Calculated properties

Calculations on Ir2HfSc [C2/m] with HISS yield a conventional cell volume (8 atoms) of 134.7 Å³. With DFT (LDA), we obtain for Al2GaP3 [I-4m2] a volume of the unit cell of 239.0 Å³ and a number of formula units Z of 2. Calculations on zinc-blende copper(I) chloride [F-43m] with r2SCAN+rVV10 yield a volume of the conventional unit cell of 150.9 Å³ and a number of atoms in the cell of 8. With r2SCAN+D3(BJ)+SOC, we obtain for PdAuIn2 [P-3m1] a conventional cell volume (Z = 1) of 83.08 Å³. With DFT-HSE06, we obtain for SrPa2O6 [P-3m1] a unit-cell volume of 124.7 Å³ and a number of atoms in the cell of 9. Calculations on NaAgSe [Cmme] with PET-MAD-S 1.6+D3(BJ) (machine-learned potential) (remark: doubtful: it relaxed to a cell whose proportions differ from the given one's by over 8%) yield a volume of the unit cell (Z = 4) of 314.0 Å³. With vdW-DF, we obtain for TaMn3Li2O8 [C2/m] a unit cell volume of 321.7 Å³, a number of atoms in the cell of 28 and a volume per atom of 11.49 Å³. Calculations on Ag2InGeS4 [I-4] with DFT-r2SCAN yield a unit-cell volume (16 atoms) of 384.3 Å³ and a volume per atom of 24.02 Å³. Calculations on KTlO2 [R-3m] with DFT-PBEsol yield a volume of the unit cell (hexagonal axes, 12 atoms) of 186.9 Å³. With DFT-r2SCAN, we obtain for Na3CuCO7P [P2_1/m] a unit cell volume (26 atoms) of 297.4 Å³. Calculations on LaAlO3 [I4/mcm] with SevenNet-l3i5 (machine-learned potential) yield a unit cell volume (Z = 4) of 222.7 Å³ and a volume per atom of 11.13 Å³. With r2SCAN+U, we obtain for KU4O12H3 [R3] a cell volume V (hexagonal axes) of 869.4 Å³, a number of formula units Z of 3 and a volume per atom of 14.49 Å³.